With r2SCAN meta-GGA, we obtain for LiTi2V2O6 (R-3) a formation energy of -2.77 eV/atom.
With r2SCAN meta-GGA, we obtain for SrCaZr2O6 (P21/m) an electronic permittivity of 4.26, a lowest optical vibration at Γ of 92 cm⁻¹, a highest vibration at Γ, with the longitudinal shift of 778 cm⁻¹ and a mean frequency of the polar vibrations of 136 cm⁻¹.
Calculations on Na2Ca3AuSb3 (Amm2) with HSE06 hybrid DFT yield a magnetic moment of 0.00 μB/atom.
Calculations on CoTe (P63/mmc) with DFT (PBE) yield a lowest optical phonon at the zone centre (negative if imaginary) of 115.0 cm⁻¹.